hexagonal Pd2RhSn3Y3 (P-62m, #189) by DFT-r2SCAN -> formation energy -1.01 eV/atom
Ru-1212 (Cu2GdO8RuSr2) (P4/mmm, #123) by r²SCAN+U -> field gradient Vzz (Ru) -13.0 ×10²¹ V/m², field gradient's asymmetry (Ru) 0.00, quadrupole coupling size (Ru) 145 MHz, highest NQR line (Ru) 43.5 MHz
orthorhombic FeGe3V12 (Pmmm, #47) by DFT-r2SCAN -> log moment slope with log volume 6.82, hydrostatic bulk modulus 189 GPa
cubic Ca2NiO4 (Fd-3m, #227) by WC -> calculated band gap 0.00 eV